First-principles data

V2Fe3Al (space group P4/mmm) was studied in DFT (r2SCAN), where its unit cell volume (6 atoms) equals 69.79 Å³.
Within r2SCAN+rVV10, orthorhombic BaZn$_3$O$_4$ (barium zinc oxide) (space group Ama2) is found to have a unit cell volume of 457.0 Å³ and a number of atoms in the cell of 32.
CsLaS2 (space group R-3m) was studied in DFT-PBE, where its unit cell volume (hexagonal axes, Z = 3) equals 397.3 Å³.
tetragonal La-Rh-Pt-Sn compound La$_2$RhPt$_3$Sn$_4$ (space group P-4m2) was studied in DFT-PBEsol, where its unit cell volume (Z = 1) equals 220.0 Å³ and its volume per atom equals 22.00 Å³.
Within DFT (r2SCAN), trigonal Zr$_{36}$Cd$_{18}$N$_{19}$ (zirconium cadmium nitride) (space group P3m1) is found to have a unit cell volume of 1268 Å³ and a number of formula units Z of 1.
Within DFT-PBE, rhombohedral Si$_5$C$_3$Ge$_2$ (space group R3m) is found to have a unit cell volume (hexagonal axes) of 416.4 Å³ and a number of formula units Z of 3.
GaScO3 (space group Cm) was studied in SevenNet-0+D3(BJ) (machine-learned potential), where its unit cell volume equals 227.3 Å³, its number of formula units Z equals 4 and its volume per atom equals 11.36 Å³.
Within DFT-PBEsol, CaPo (space group Fm-3m) is found to have a unit cell volume of 269.0 Å³ and a number of atoms in the cell of 8.